YLuCl2F4 in I4/mmm by PET-MAD-S 1.6 (machine-learned potential) (remark: doubtful: the cell and its end members may not have kept one structure) => energy relative to the composition-weighted average of YLuF6 and YLuCl6 in their Fm-3m forms -29.34 meV/atom